Simulation summary

crystal, symmetry, case, functional, result
KY2Ti2O5S2, P4/mmm, -, r²SCAN, avg. Bader charge (K) 0.82 e; avg. Bader charge (Y) 2.14 e; avg. Bader charge (Ti) 2.17 e; avg. Bader charge (O) -1.31 e; avg. Bader charge (S) -1.46 e
In6S7, P21/m, "In vacancy, site 2e at 0.47 0.25 0.78, in the growth that favours it most", r2SCAN with HSE06 band edges, E_form at the VBM (q = +3) -0.45 eV; E_form at the VBM (q = +2) -0.13 eV; E_form at the VBM (q = +1) -0.18 eV; E_form at the VBM (q = -1) 0.18 eV